Calculated properties

formula & symmetry & method & volumetric mass density [g/cm3] & energy above the convex hull of competing phases [meV/atom] \\
\hline
SmHS & P63/mmc & r²SCANh & 6.28 & -94 \\